DFT results

* Na2LiBN2 [P42/mnm]: r²SCAN volume of the conventional unit cell (Z = 2) 152.9 Å³
* MoIrZn [P4mm]: r²SCAN+SOC cell volume 86.39 Å³, number of atoms in the cell 6
* BaCuHgF6 [C2]: r²SCAN+U cell volume V 303.8 Å³, number of formula units Z 2
* NaBH4 [F-43m]: GGA-PBE cell volume V (Z = 4) 254.2 Å³, volume per atom 10.59 Å³
* 1T-VS2: r²SCAN+rVV10 conventional cell volume 52.80 Å³, number of formula units Z 1
* KSb(PO4)2 [R-3]: r²SCAN unit cell volume (hexagonal axes) 504.0 Å³, number of formula units Z 3, volume per atom 14.00 Å³
* Y5RhAu4 [P4/mmm]: GGA-PBEsol unit-cell volume 217.8 Å³, number of formula units Z 1, volume per atom 21.78 Å³
* La2BiO5 [C2]: r²SCAN unit cell volume 541.4 Å³, number of formula units Z 4, volume per atom 16.92 Å³
* Ca2VN3 [C2/c]: GGA-PBEsol unit-cell volume 657.3 Å³, number of atoms in the cell 48
* PbMg8Hf7F48 [Fm-3m]: r²SCAN volume of the conventional unit cell (Z = 4) 4027 Å³
* Sc5Co4Pb [P4/mmm]: HSE (remark: doubtful: it relaxed to a cell whose proportions differ from the given one's by over 8%) cell volume V 180.6 Å³, number of formula units Z 1, volume per atom 18.06 Å³
* SrCaCuF6 [C2/c]: r²SCAN+U unit cell volume (Z = 4) 555.1 Å³, volume per atom 15.42 Å³
* L12 NbRu3 [Pm-3m]: r²SCAN+rVV10 unit cell volume (4 atoms) 57.81 Å³, volume per atom 14.45 Å³
* PbIrF6 [R-3]: vdW-DF-cx cell volume V (hexagonal axes) 351.8 Å³, number of atoms in the cell 24, volume per atom 14.66 Å³
* In8As2Se9 [P3]: r²SCAN+rVV10 volume of the unit cell (Z = 1) 602.1 Å³
* Ba4Pt2AuZn [P-6m2]: r²SCAN unit cell volume (Z = 1) 316.1 Å³, volume per atom 39.51 Å³
* ZrNbCN [P4/mmm]: r²SCAN volume of the conventional unit cell (Z = 1) 46.80 Å³
* zinc-blende HgTe: Stillinger-Weber (force field) volume of the unit cell 269.6 Å³, number of formula units Z 4, volume per atom 33.70 Å³
* ThRh3 [Pm-3m]: GGA-PBE volume of the conventional unit cell 70.28 Å³, number of formula units Z 1
* CrP2N5 [Pbam]: r²SCAN+rVV10 volume of the unit cell 161.4 Å³, number of atoms in the cell 16, volume per atom 10.09 Å³
* Y4AuTe3 [R-3m]: r²SCAN+rVV10 unit cell volume (hexagonal axes) 678.0 Å³, number of formula units Z 3
* Na(PF6)Ar [F-43m]: GGA-PBE volume of the conventional unit cell (36 atoms) 614.9 Å³
* NaBaBO3 [C2/m]: r²SCAN+D3(BJ) unit cell volume (Z = 4) 318.4 Å³
* Au2InSn2Sb [P-4m2]: GGA-PBEsol volume of the conventional unit cell (Z = 1) 148.5 Å³